{"compound": "monoclinic TiHfSi₂Ge₂", "space_group": "P2", "method": "PBE", "volume of the conventional unit cell [Å³]": 195.6, "number of formula units Z": 2}